First-principles data

Within PET-OMat-S+D3(BJ) (machine-learned potential), hexagonal C2GaV (P63mc) is found to have a unit cell volume (Z = 2) of 95.71 Å³.
Within PET-OMAD-S (machine-learned potential), rhombohedral Bi (R-3m) is found to have a volume of the conventional unit cell (hexagonal axes, 6 atoms) of 206.5 Å³.
cubic Ba2O6TaTi (Fm-3m) was studied in SevenNet-l3i5 (machine-learned potential), where its unit-cell volume (Z = 4) equals 549.5 Å³.
HoGaO3 (Ia-3) was studied in r2SCAN, where its conventional cell volume (Z = 32) equals 1931 Å³.
rhombohedral HgSeTe3Zn3 (R3m) was studied in Stillinger-Weber (force field), where its volume of the conventional unit cell (hexagonal axes) equals 672.6 Å³, its number of atoms in the cell equals 24 and its volume per atom equals 28.02 Å³.
Within r2SCAN, HfZr2N3 (P-3m1) is found to have a unit cell volume (Z = 1) of 71.44 Å³.
orthorhombic BBiMnY2 (Cmmm) was studied in r2SCAN+rVV10, where its volume of the unit cell equals 1742 Å³ and its number of formula units Z equals 16.
UPd4Sn (F-43m) was studied in HSE06 (remark: doubtful), where its cell volume (Z = 4) equals 433.9 Å³.
Within rigid-ion Morse (force field), orthorhombic MgO5Si2 (Cmcm) (remark: doubtful: it relaxed to a cell whose proportions differ from the given one's by over 8%) is found to have a cell volume of 322.0 Å³ and a number of atoms in the cell of 32.
rhombohedral O11Ti4Y2 (R-3c) was studied in r2SCAN, where its cell volume V (hexagonal axes, 102 atoms) equals 1109 Å³.
Within r2SCAN, TaNb3Ni4Si4 (Pm) is found to have a unit cell volume of 160.3 Å³, a number of atoms in the cell of 12 and a volume per atom of 13.35 Å³.
tetragonal FeLiP (P4/nmm) was studied in PBEsol, where its cell volume V equals 77.40 Å³, its number of formula units Z equals 2 and its volume per atom equals 12.90 Å³.